With r²SCAN+rVV10, we obtain for MgCdSeS (R3m) an average on-site force constant of Mg of 96 N/m, an average on-site force constant of Cd of 103 N/m, an average on-site force constant of Se of 130 N/m and an average on-site force constant of S of 114 N/m.
Calculations on ScTaFeRu (P4mm) with r²SCAN yield a V/N of 15.4 Å^3/atom.
With r²SCAN+U, we obtain for chromium(II) oxide (Cccm) (temperature: 300 K) a frequency ω at which the normalized cumulative κL of 100 nm grains reaches 50% of 128 cm^-1 and a frequency ω at which the normalized cumulative κL of 100 nm grains reaches 90% of 260 cm^-1.
With r²SCAN, we obtain for PtAg4Zn5 (P4/mmm) a mean Pt Bader volume of 18.7 Å³, a mean Ag Bader volume of 17.6 Å³ and a mean Zn Bader volume of 12.7 Å³.
With r²SCAN, we obtain for InGa3Bi3As (R3m) a shear modulus of 24 GPa and a Young's modulus E of 61 GPa.
With G0W0@r²SCAN (with r²SCAN's spin-orbit coupling added), we obtain for Cd3Te2Se (P3m1) a theoretical G0W0+SOC direct band gap of 1.08 eV and a theoretical minimum direct gap minus fundamental gap from G0W0 with spin-orbit coupling of 0.00 eV.
Calculations on MgPtGa3 (I4mm) with r²SCAN yield a C11 of 106 GPa, a C12 of 84.1 GPa, a C13 of 56.3 GPa, a C33 of 203 GPa, a C44 of 25.2 GPa and a C66 of 34.7 GPa.
Calculations on In17.8Sn14.2Si4.4O63.7 glass with r²SCAN (remark: a learned potential made the glass) yield a static relative permittivity of 13.074.
Calculations on a self-trapped hole (STH) in K2Ca6Si4O15 (P2/c) with r²SCAN yield a polaron stabilization energy of 0.96 eV, a height of the level above the top of the valence band of 2.65 eV and an energy cost of the lattice distortion of 1.69 eV.
With r²SCAN+rVV10 with HSE06 band edges, we obtain for a bilayer with PtSTe on top of BiBrTe (remark: this method failed a lab check: barrier for holes) a valence-band edge of BiBrTe above that of PtSTe of -0.904 eV.
Calculations on Lu(Sc) in Sc2Pt5Ge (Pbam) (1 of 8 replaced) with HSE06 yield a substitution energy of 0.16 eV.
Calculations on LaTi2TaO8 (I-4m2) with GGA-PBEsol yield an electron band mass of 1.06 m₀.
Calculations on Rb2MnNp2S6 (C2/m) with r²SCAN+rVV10 yield an occupied Np 5f band center relative to the valence band maximum of -0.88 eV, a per-atom electron population of the occupied S(3p) states of 4.7 and an occupied S 3p band center relative to the valence band maximum of -2.26 eV.
With r²SCAN, we obtain for Al5As3Se3 (Pmm2) (temperature: 300 K) a κ_lat (a axis) of 24 W m⁻¹ K⁻¹, a κ_lat (b axis) of 9.7 W m⁻¹ K⁻¹ and a c-axis phonon thermal conductivity kph of 14 W m⁻¹ K⁻¹.
With r²SCAN, we obtain for a (10-10)-oriented Co2GaGe2 surface (P-3m1) (top layer half a plane of Ga, then CoGe) a direction-averaged surface stress (tensile positive) of 2.2 N/m.
Calculations on F(S) in alpha-tin monosulfide (Pnma) with r²SCAN+rVV10 with HSE06 band edges (remark: further charges may be stable) yield a (+/−) CTL above the VBM of 1.00 eV and a (+/−) CTL below the CBM of 0.18 eV.
With r²SCAN+rVV10, from the Fermi surface, we obtain for InBi3Sb6 (R-3m) a mean intraband plasma frequency of 7.53 eV.
In the lab, Ta2O5 (phase not stated) shows a band gap of 4.0 eV (n-type). With HSE06@PBE, we obtain for Ta2O5 (Cmmm) a theoretical largest spacing between adjacent energy levels near the Fermi level of 3.987 eV and a theoretical ε(lowest unoccupied) − ε(highest occupied) of 3.987 eV.
With r²SCAN+U+rVV10, we obtain for Na2Ag2MnCl6 (C2/m) a Vzz at the Na nucleus of 0.31 ×10²¹ V/m², an EFG asymmetry parameter η at the Na site of 0.32, a magnitude of e²qQ/h at the Na site of 0.777 MHz, a position of the highest-frequency peak in the sodium NQR spectrum of 0.395 MHz, a Vzz at the Ag nucleus of -2.50 ×10²¹ V/m² and an EFG asymmetry parameter η at the Ag site of 0.36.
Calculations on electrons in LiAlP2S6 (C2/c) with HSE06 with spin–orbit coupling yield a thermopower at 900 K for a doping level of 1e+18 cm⁻³ of -717 uV/K, a thermopower at 900 K for a doping level of 1e+19 cm⁻³ of -518 uV/K, a thermopower at 900 K for a doping level of 1e+20 cm⁻³ of -320 uV/K and a thermopower at 900 K for a doping level of 1e+21 cm⁻³ of -123 uV/K.
Calculations on NaCaBiO3 (C2/c) with r²SCAN shifted to the HSE06 gap with spin–orbit coupling yield a theoretical absorption onset energy minus bandgap of 0.01 eV, a direct absorption onset at α = 10 μm⁻¹ of 2.66 eV, an absorption coefficient at 589 nm from direct transitions of 0.00 per μm and a theoretical maximum power conversion efficiency of a 0.5 μm thick solar cell from direct absorption of 14.5 %.
Calculations on PtPb2 (Fm-3m) with MACE-MPA-0 (machine-learned potential) yield a minimum optical phonon frequency ω_min at the Γ point (imaginary modes negative) of 81.08 cm^-1.
Measurements on MnTe (P63/mmc) find a cohesive energy of 585 kJ/mol (heats of formation). Measurements on MnTe (hexagonal, P63/mmc) find a density of 6 g/cm³ (298 K). With r²SCAN+rVV10, we obtain for zincblende manganese telluride a crystal density of 4.91 g/cm³, a signed distance to the hull of all other phases (positive above) of 29 meV atom⁻¹ and an atomization energy per atom of 3.52 eV/atom.
With r²SCAN, we obtain for WN (Pm-3m) a Drude plasma frequency of 5.5 eV, a root-mean-square Fermi velocity of 0.72 ×10⁶ m/s, an electronic density of states N(EF) for both spin directions of 0.26 per eV per atom, a λ of 0.56, an electron–phonon transport coupling constant λtr of 0.57 and a λtr-weighted median phonon energy of 18 meV.
With r²SCAN, we obtain for NiPd2Cu (P4/mmm) an unscreened Drude plasma frequency ħω_p of 6.01 eV, a lowest of the three principal unscreened plasma energies of 5.84 eV, a localised surface plasmon Q factor (−ε1/ε2) for 633 nm light of 0.63, an opaque-surface solar absorptance α_sol of 30 %, a visible transmittance T_vis at a film thickness of 10 nm of 24 % and a width of the hyperbolic region of 0.00 eV.
With GGA-PBEsol, we obtain for Co3Pt2 (P-3m1) (+1.5% equibiaxial strain in (0001), other strain components zero) a ⟨dNN⟩ of 2.521 Å, a minimum distance from Pt to its nearest neighbors of 2.617 Å and a longest Pt bond length in the first coordination shell of 2.896 Å.
With GGA-PBEsol, we obtain for the (100) surface of Ca4PbTe5 (I4/mmm) (9.0 Å film) a surface formation energy of 0.58 J m⁻².
Calculations on CaZnGa2Al (I-4m2) with r²SCAN yield a Vzz at the Al nucleus of -1.58 ×10²¹ V/m², an EFG asymmetry parameter η at the Al site of 0.00, a magnitude of e²qQ/h at the Al site of 5.60 MHz and a position of the highest-frequency peak in the aluminum NQR spectrum of 1.68 MHz.
Calculations on CaScAs (I4/mmm) with r²SCAN yield a shear modulus of 41 GPa and a Young's modulus E of 100 GPa.
Calculations on BaCaSnSb2 (Cmc21) with r²SCAN+rVV10 yield a hole effective mass along the a axis of 0.20 m₀, a c-axis hole effective mass of 0.31 m₀ and a b-axis hole effective mass of 3.4 m₀.
With r²SCAN, we obtain for a (001)-oriented Ni8InSn2 surface (Immm) (film 10.9 angstroms in thickness) a ⟨dNN⟩ of 2.507 Å, a film thickness measured between the outermost atomic centers of 9.184 Å and a minimum interatomic distance of 2.480 Å.
Calculations on molybdenum borocarbide (Cmcm) with r²SCANh yield a single-crystal elastic constant C33 of 618 GPa, a single-crystal elastic constant C44 of 187 GPa and a single-crystal elastic constant C66 of 196 GPa.